Computed values

Ag₃PF₈ [C222], hole carriers; r²SCAN+SOC (remark: The holes are so heavy that they may hop rather than move in bands, which the calculation assumes); Seebeck coefficient at 900 K (doping 1e+18 per cm³) 829 μV/K; Seebeck coefficient at 900 K (doping 1e+19 per cm³) 631 μV/K; Seebeck coefficient at 900 K (doping 1e+20 per cm³) 433 μV/K; Seebeck coefficient at 900 K (doping 1e+21 per cm³) 231 μV/K
Th(NO₃)₂(OH)₂·2H₂O [C2/c], hole carriers; r²SCAN+SOC (remark: The holes are so heavy that they may hop rather than move in bands, which the calculation assumes); Seebeck coefficient at 900 K (doping 1e+18 per cm³) 867 μV/K; Seebeck coefficient at 900 K (doping 1e+19 per cm³) 669 μV/K; Seebeck coefficient at 900 K (doping 1e+20 per cm³) 471 μV/K; Seebeck coefficient at 900 K (doping 1e+21 per cm³) 271 μV/K
C₁₂H₁₂Br₂CdN₂O₂ [P1̄], hole carriers; r²SCAN+SOC (remark: The holes are so heavy that they may hop rather than move in bands, which the calculation assumes); Seebeck coefficient at 900 K (doping 1e+18 per cm³) 785 μV/K; Seebeck coefficient at 900 K (doping 1e+19 per cm³) 586 μV/K; Seebeck coefficient at 900 K (doping 1e+20 per cm³) 388 μV/K; Seebeck coefficient at 900 K (doping 1e+21 per cm³) 186 μV/K
ZnBa₂Si₂O₇ [C2/c], hole carriers; r²SCAN+SOC; Seebeck coefficient at 900 K (doping 1e+18 per cm³) 794 μV/K; Seebeck coefficient at 900 K (doping 1e+19 per cm³) 596 μV/K; Seebeck coefficient at 900 K (doping 1e+20 per cm³) 398 μV/K; Seebeck coefficient at 900 K (doping 1e+21 per cm³) 200 μV/K
monoclinic WCaSr₂O₆, electron carriers; HSE06+SOC; Seebeck coefficient at 900 K (doping 1e+18 per cm³) -755 μV/K; Seebeck coefficient at 900 K (doping 1e+19 per cm³) -557 μV/K; Seebeck coefficient at 900 K (doping 1e+20 per cm³) -361 μV/K; Seebeck coefficient at 900 K (doping 1e+21 per cm³) -177 μV/K
Cd₂HgSe₃ [Cc], hole carriers; HSE06+SOC; Seebeck coefficient at 900 K (doping 1e+18 per cm³) 529 μV/K; Seebeck coefficient at 900 K (doping 1e+19 per cm³) 459 μV/K; Seebeck coefficient at 900 K (doping 1e+20 per cm³) 269 μV/K; Seebeck coefficient at 900 K (doping 1e+21 per cm³) 116 μV/K
Al₂Cu₂Te₃S [C2], electron carriers; r²SCAN+SOC; Seebeck coefficient at 900 K (doping 1e+18 per cm³) -530 μV/K; Seebeck coefficient at 900 K (doping 1e+19 per cm³) -340 μV/K; Seebeck coefficient at 900 K (doping 1e+20 per cm³) -200 μV/K; Seebeck coefficient at 900 K (doping 1e+21 per cm³) -108 μV/K
Na₂Mg(SeO₄)₂·2H₂O [P1̄], hole carriers; r²SCAN+SOC (remark: The holes are so heavy that they may hop rather than move in bands, which the calculation assumes); Seebeck coefficient at 900 K (doping 1e+18 per cm³) 879 μV/K; Seebeck coefficient at 900 K (doping 1e+19 per cm³) 681 μV/K; Seebeck coefficient at 900 K (doping 1e+20 per cm³) 483 μV/K; Seebeck coefficient at 900 K (doping 1e+21 per cm³) 286 μV/K
alpha-zirconium tungstate, electron carriers; r²SCAN+SOC; Seebeck coefficient at 900 K (doping 1e+18 per cm³) -778 μV/K; Seebeck coefficient at 900 K (doping 1e+19 per cm³) -579 μV/K; Seebeck coefficient at 900 K (doping 1e+20 per cm³) -380 μV/K; Seebeck coefficient at 900 K (doping 1e+21 per cm³) -176 μV/K
spinel In₅AgS₈, electron carriers; r²SCAN+SOC (remark: The undoped crystal's own electrons and holes change the coefficient by 10 μV/K or more up to 10¹⁸ per cm³ at 600 K and up to 10¹⁹ at 900 K, and the second set's often at heavier doping and lower temperature too. Those values hang on the gap, and on giving electrons and holes the same relaxation time. r2SCAN usually makes a gap too narrow. HSE06 gives these bands a gap of 0.95 eV); Seebeck coefficient at 900 K (doping 1e+18 per cm³) -173 μV/K; Seebeck coefficient at 900 K (doping 1e+19 per cm³) -164 μV/K; Seebeck coefficient at 900 K (doping 1e+20 per cm³) -69 μV/K
SrGe₂O₅ [C2/c], hole carriers; HSE06+SOC; Seebeck coefficient at 900 K (doping 1e+18 per cm³) 809 μV/K; Seebeck coefficient at 900 K (doping 1e+19 per cm³) 611 μV/K; Seebeck coefficient at 900 K (doping 1e+20 per cm³) 412 μV/K; Seebeck coefficient at 900 K (doping 1e+21 per cm³) 213 μV/K
V₅Tl₃O₁₄ [P31m], electron carriers; r²SCAN+SOC; Seebeck coefficient at 900 K (doping 1e+18 per cm³) -780 μV/K; Seebeck coefficient at 900 K (doping 1e+19 per cm³) -582 μV/K; Seebeck coefficient at 900 K (doping 1e+20 per cm³) -383 μV/K; Seebeck coefficient at 900 K (doping 1e+21 per cm³) -181 μV/K
calcium triphosphide [P1̄], hole carriers; r²SCAN+SOC (remark: The undoped crystal's own electrons and holes change the coefficient by 10 μV/K or more up to 10¹⁹ per cm³ at 300 K, up to 10²⁰ at 600 K and up to 10²⁰ at 900 K, and the second set's often at heavier doping and lower temperature too. Those values, of which some even have their sign reversed, hang on the gap, and on giving electrons and holes the same relaxation time. r2SCAN usually makes a gap too narrow. HSE06 gives these bands a gap of 0.33 eV); Seebeck coefficient at 900 K (doping 1e+18 per cm³) -3 μV/K; Seebeck coefficient at 900 K (doping 1e+19 per cm³) 23 μV/K; Seebeck coefficient at 900 K (doping 1e+20 per cm³) 156 μV/K; Seebeck coefficient at 900 K (doping 1e+21 per cm³) 80 μV/K
chalcopyrite beryllium silicon nitride, electron carriers; HSE06+SOC; Seebeck coefficient at 900 K (doping 1e+18 per cm³) -587 μV/K; Seebeck coefficient at 900 K (doping 1e+19 per cm³) -391 μV/K; Seebeck coefficient at 900 K (doping 1e+20 per cm³) -209 μV/K; Seebeck coefficient at 900 K (doping 1e+21 per cm³) -70 μV/K
indium sesquitelluride [I4₁md], electron carriers; HSE06+SOC; Seebeck coefficient at 900 K (doping 1e+18 per cm³) -660 μV/K; Seebeck coefficient at 900 K (doping 1e+19 per cm³) -462 μV/K; Seebeck coefficient at 900 K (doping 1e+20 per cm³) -268 μV/K; Seebeck coefficient at 900 K (doping 1e+21 per cm³) -95 μV/K
HgCaO₂ [R3̄m], hole carriers; r²SCAN+SOC; Seebeck coefficient at 900 K (doping 1e+18 per cm³) 766 μV/K; Seebeck coefficient at 900 K (doping 1e+19 per cm³) 568 μV/K; Seebeck coefficient at 900 K (doping 1e+20 per cm³) 373 μV/K; Seebeck coefficient at 900 K (doping 1e+21 per cm³) 197 μV/K
Sc₂Ag₂Sr₃O₅S₂ [I4/mmm], electron carriers; HSE06+SOC; Seebeck coefficient at 900 K (doping 1e+18 per cm³) -552 μV/K; Seebeck coefficient at 900 K (doping 1e+19 per cm³) -354 μV/K; Seebeck coefficient at 900 K (doping 1e+20 per cm³) -167 μV/K
SrAl₂P₂O₈F₂ [P2₁2₁2₁], electron carriers; r²SCAN+SOC; Seebeck coefficient at 900 K (doping 1e+18 per cm³) -582 μV/K; Seebeck coefficient at 900 K (doping 1e+19 per cm³) -385 μV/K; Seebeck coefficient at 900 K (doping 1e+20 per cm³) -194 μV/K; Seebeck coefficient at 900 K (doping 1e+21 per cm³) -60 μV/K
Sr₅Te₄Se [I4/mmm], electron carriers; HSE06+SOC; Seebeck coefficient at 900 K (doping 1e+18 per cm³) -620 μV/K; Seebeck coefficient at 900 K (doping 1e+19 per cm³) -422 μV/K; Seebeck coefficient at 900 K (doping 1e+20 per cm³) -231 μV/K; Seebeck coefficient at 900 K (doping 1e+21 per cm³) -79 μV/K
ErTlSe₂ [R3̄m], electron carriers; hybrid DFT (HSE06); Seebeck coefficient at 900 K (doping 1e+18 per cm³) -738 μV/K; Seebeck coefficient at 900 K (doping 1e+19 per cm³) -540 μV/K; Seebeck coefficient at 900 K (doping 1e+20 per cm³) -344 μV/K; Seebeck coefficient at 900 K (doping 1e+21 per cm³) -164 μV/K
calcium metavanadate [C2/m], hole carriers; HSE06+SOC (remark: The holes are so heavy that they may hop rather than move in bands, which the calculation assumes); Seebeck coefficient at 900 K (doping 1e+18 per cm³) 893 μV/K; Seebeck coefficient at 900 K (doping 1e+19 per cm³) 695 μV/K; Seebeck coefficient at 900 K (doping 1e+20 per cm³) 497 μV/K; Seebeck coefficient at 900 K (doping 1e+21 per cm³) 298 μV/K
yttrium orthoscandate [P6₃cm], electron carriers; r²SCAN+SOC; Seebeck coefficient at 900 K (doping 1e+18 per cm³) -735 μV/K; Seebeck coefficient at 900 K (doping 1e+19 per cm³) -536 μV/K; Seebeck coefficient at 900 K (doping 1e+20 per cm³) -338 μV/K; Seebeck coefficient at 900 K (doping 1e+21 per cm³) -143 μV/K
Sr2CaP2 [Cmc21], holes; HSE06+SOC; Seebeck coefficient at 900 K (doping 1e+18 per cm³) 690 μV/K; Seebeck coefficient at 900 K (doping 1e+19 per cm³) 492 μV/K; Seebeck coefficient at 900 K (doping 1e+20 per cm³) 297 μV/K; Seebeck coefficient at 900 K (doping 1e+21 per cm³) 122 μV/K
CuAuTeSe3 [P21/m], electrons; r²SCAN+SOC (remark: The undoped crystal's own electrons and holes change the coefficient by 10 μV/K or more up to 10¹⁹ per cm³ at 300 K, up to 10²⁰ at 600 K and up to 10²⁰ at 900 K, and the second set's often at heavier doping and lower temperature too. Those values hang on the gap, and on giving electrons and holes the same relaxation time. r2SCAN usually makes a gap too narrow. HSE06 gives these bands a gap of 0.37 eV); Seebeck coefficient at 900 K (doping 1e+18 per cm³) -25 μV/K; Seebeck coefficient at 900 K (doping 1e+19 per cm³) -38 μV/K; Seebeck coefficient at 900 K (doping 1e+20 per cm³) -116 μV/K